Calculated properties

The (101) surface of GaAl2N3 (space group Cm) was studied in HSE06, as a correction to r²SCAN+rVV10, where its E_vac − E_VBM (HSE06) equals 6.60 eV and its E_vac − E_CBM (HSE06, most stable face) equals 1.69 eV.
The (110) surface plane of chalcopyrite GaLiTe₂ (atoms: as cut) was studied in HSE06, as a correction to r²SCAN+rVV10, where its E_vac − E_VBM (HSE06) equals 5.45 eV and its E_vac − EC (HSE06) equals 3.03 eV.